Crystal & Symmetry & Functional & C$_v$(50 K) [J/(mol K)] & C$_v$(100 K) [J/(mol K)] & C$_v$(200 K) [J/(mol K)] & C$_v$(298 K) [J/(mol K)] & C$_v$(600 K) [J/(mol K)] & C$_v$(1000 K) [J/(mol K)] \\
\hline
Ca3FeN3 & P63/m & r2SCAN & 18.9 & 65.1 & 120.4 & 143.5 & 165.2 & 170.8 \\